First-principles data

Within PBEsol, Pt₃YB (P4mm, No. 99) is found to have a volume of the conventional unit cell of 77.53 Å³ and a number of formula units Z of 1.

Within r²SCAN, Li2HfF6 (P-31m) is found to have a volume of the conventional unit cell (Z = 1) of 97.74 Å³.

Within rev-vdW-DF2, NiMn (P-6m2) (remark: not the ground state; doubtful) is found to have a volume of the conventional unit cell of 20.96 Å³ and a number of atoms in the cell of 2.

In₂RuFeSc₂ (Amm2, No. 38) was studied in optB86b-vdW, where its volume of the conventional unit cell (12 atoms) equals 210.7 Å³.

Within PBE, zinc thioindate (ZnIn₂S₄) (I4̄, No. 82) is found to have a volume of the conventional unit cell (Z = 2) of 349.6 Å³.

InLa₃ (P6₃/mmc, No. 194) was studied in r²SCAN, where its volume of the conventional unit cell equals 263.7 Å³, its number of atoms in the cell equals 8 and its volume per atom equals 32.96 Å³.

FeNb₄P (P4/mcc, No. 124) was studied in r²SCAN, where its volume of the conventional unit cell equals 189.8 Å³ and its number of atoms in the cell equals 12.

Within r²SCAN, Ta₈B₁₁ (Imm2, No. 44) is found to have a volume of the conventional unit cell (Z = 2) of 393.7 Å³.

Within r²SCAN, Bi₅La₃O₁₂ (C2/m, No. 12) is found to have a volume of the conventional unit cell (Z = 2) of 721.2 Å³.

Sc2Ni2Zn (Immm) was studied in r²SCAN, where its volume of the conventional unit cell (Z = 2) equals 157.0 Å³.

NbRuO₄ (I4₁md, No. 109) was studied in r²SCAN, where its volume of the conventional unit cell (Z = 4) equals 268.1 Å³ and its volume per atom equals 11.17 Å³.

Within HSE06, inverse spinel magnesium thioindate (Imma, No. 74) is found to have a volume of the conventional unit cell of 619.9 Å³ and a number of atoms in the cell of 28.

PtNi5 (Cmmm) was studied in SevenNet-l3i5 (machine-learned potential), where its volume of the conventional unit cell equals 140.8 Å³ and its number of formula units Z equals 2.

Within PBEsol, RuSc₂Mg₃ (P4/mmm, No. 123) is found to have a volume of the conventional unit cell of 123.5 Å³ and a number of atoms in the cell of 6.

Within rev-vdW-DF2, Cu2GeTe3 (Pm) is found to have a volume of the conventional unit cell (12 atoms) of 292.0 Å³.

Within r²SCAN, Tl₃CdBa₂ (P3m1, No. 156) is found to have a volume of the conventional unit cell (6 atoms) of 206.8 Å³.

Ga₄Ba₂SeS₃Te₄ (Pm, No. 6) was studied in PET-MAD-S 1.6 (machine-learned potential), where its volume of the conventional unit cell equals 444.0 Å³ and its number of formula units Z equals 1.

LuMoC2 (Pnma) was studied in r²SCAN, where its volume of the conventional unit cell equals 197.6 Å³ and its number of formula units Z equals 4.

Within PBEsol, Sc₄GeTe₄ (C2/m, No. 12) is found to have a volume of the conventional unit cell (18 atoms) of 459.5 Å³.

Within PBE, PdMn₂ (P3̄m1, No. 164) (remark: doubtful) is found to have a volume of the conventional unit cell of 37.11 Å³ and a number of formula units Z of 1.

In5P3S3 (Cm) was studied in r2SCAN+rVV10, where its volume of the conventional unit cell (Z = 2) equals 571.3 Å³ and its volume per atom equals 25.97 Å³.

AlGa₂InP₄ (Pmm2, No. 25) was studied in PBEsol, where its volume of the conventional unit cell equals 171.4 Å³ and its number of formula units Z equals 1.

CoHf₄P (P4/mcc, No. 124) was studied in optB88-vdW, where its volume of the conventional unit cell (12 atoms) equals 214.6 Å³ and its volume per atom equals 17.89 Å³.

MgZn5As4 (P-42m) was studied in PET-OMAD-S (machine-learned potential), where its volume of the conventional unit cell equals 204.6 Å³ and its number of formula units Z equals 1.

Nb4W3Mo (Pm) was studied in PBE, where its volume of the conventional unit cell equals 134.8 Å³, its number of formula units Z equals 1 and its volume per atom equals 16.85 Å³.

Within PBE, ordered PbS₀.₅Se₀.₅ (R3̄m, No. 166) is found to have a volume of the conventional unit cell (hexagonal axes) of 342.6 Å³ and a number of atoms in the cell of 12.

Within r²SCAN, IrGe (Pnma) is found to have a volume of the conventional unit cell of 125.4 Å³, a number of formula units Z of 4 and a volume per atom of 15.68 Å³.

Within r²SCAN, SnGe₂S₃ (P4/mmm, No. 123) is found to have a volume of the conventional unit cell (12 atoms) of 256.6 Å³.

Within r²SCAN, anhydrous calcium sulfate (CaSO₄) (I4̄, No. 82) is found to have a volume of the conventional unit cell (12 atoms) of 293.8 Å³.

Within r2SCAN+rVV10, CoKO₂ (P4₁2₁2, No. 92) is found to have a volume of the conventional unit cell of 238.6 Å³, a number of atoms in the cell of 16 and a volume per atom of 14.91 Å³.

Within PBEsol, NbTa₃Hf₂C₄ (C2, No. 5) is found to have a volume of the conventional unit cell of 269.8 Å³ and a number of formula units Z of 2.

Ge3Se4O2 (P1) was studied in PET-OMAD-S (machine-learned potential), where its volume of the conventional unit cell equals 203.6 Å³ and its number of atoms in the cell equals 9.